Computed values

| Formula | Space group | Case | Functional | 50% quantile of the κ_L-weighted phonon frequency distribution [cm-1] | 90% quantile of the κ_L-weighted phonon frequency distribution [cm-1] |
|---|---|---|---|---|---|
| Sn3Se2S2 | C2/m, No. 12 | temp. 300 K | r2SCAN+rVV10 | 36 | 130 |
| SrCrAsO6 | P312 | at 600 K | r2SCAN+U | 65 | 208 |
| Mg2AlO2(BO3) | Pbam | at 600 K | r2SCAN meta-GGA | 155 | 366 |
| Sr2HfSnO6 | P21/c | at 300 K | r2SCAN meta-GGA | 66 | 250 |
| MgGaAlTe3Se | P1 | at 300 K | r2SCAN+rVV10 | 34 | 73 |
| RuTe2 | Pa-3, No. 205 | temp. 300 K | r2SCAN meta-GGA | 77 | 157 |
| Cu2MnSiS4 | I-42m, No. 121 | temp. 300 K | r2SCAN meta-GGA | 37 | 72 |
| NaErGeO4 | Pnma, No. 62 | temp. 600 K | r2SCAN meta-GGA | 53 | 153 |
| AgGaSeS | Cc, No. 9 | temp. 300 K | r2SCAN meta-GGA | 32 | 138 |
| CaSn2O5 | Cmcm, No. 63 | temp. 600 K | r2SCAN meta-GGA | 71 | 388 |
| FeAu3O6 | C2/m, No. 12 | temp. 600 K | r2SCAN+U | 67 | 151 |
| CsHo2Ag3Te5 | Cmcm | at 300 K | r2SCAN+rVV10 | 21 | 56 |
| Ba2MnS3 | Pnma, No. 62 | temp. 600 K | r2SCAN+rVV10 | 38 | 99 |
| MgMnN2 | R-3m | at 600 K | r2SCAN meta-GGA | 175 | 386 |
| Sr2GeO4 | P2_1/c, No. 14 | temp. 600 K | r2SCAN meta-GGA | 53 | 214 |
| CuInF6 | R-3 | at 300 K | r2SCAN meta-GGA | 52 | 135 |
| Mn2TiTe6 | C2/m | at 300 K | r2SCAN+rVV10 | 33 | 72 |
| MgBeO2 | Pna2_1, No. 33 | temp. 600 K | r2SCAN meta-GGA | 123 | 421 |
| PdP2 | Pa-3, No. 205 | temp. 300 K | r2SCAN meta-GGA | 95 | 163 |
| Cu2ScGaO4 | P-3m1, No. 164 | temp. 300 K | r2SCAN meta-GGA | 82 | 250 |
| Na3BiO4 | P2/c, No. 13 | temp. 300 K | r2SCAN meta-GGA | 52 | 260 |
| AuCrS4 | P2/m, No. 10 | temp. 300 K | r2SCAN meta-GGA | 73 | 148 |
| PbBi6Te10 | R-3m, No. 166 | temp. 300 K | r2SCAN+rVV10 | 30 | 84 |
| PbFCl-type NdOCl | - | temp. 600 K | r2SCAN meta-GGA | 85 | 415 |
| In2Se3 | Cc | at 300 K | r2SCAN+rVV10 | 27 | 66 |
| Fe2PdO5 | C2/c, No. 15 | temp. 600 K | r2SCAN+U | 74 | 221 |
| ordered AlAs0.5P0.5 | I-42d, No. 122 | temp. 600 K | r2SCAN meta-GGA | 64 | 151 |
| InAsS | P2_1/m, No. 11 | temp. 300 K | r2SCAN+rVV10 | 73 | 186 |
| Na2MnCr2Se6 | C2/m, No. 12 | temp. 600 K | r2SCAN meta-GGA | 63 | 139 |
| CoCrSbO6 | P42nm | at 300 K | r2SCAN+U | 98 | 246 |
| alpha-Na2PtO3 | - | temp. 300 K | r2SCAN meta-GGA | 86 | 161 |
| Ca5Si2N6 | C2/m | at 600 K | r2SCAN meta-GGA | 152 | 683 |